First-principles data

KNa₂CuH₄ in I4̄; r2SCAN shifted to the HSE06 gap; refractive index at long wavelengths 1.90; electronic permittivity 3.59; refractive index at 589 nm 2.02; birefringence at long wavelengths 0.026; birefringence at 589 nm 0.043; Abbe number 8.5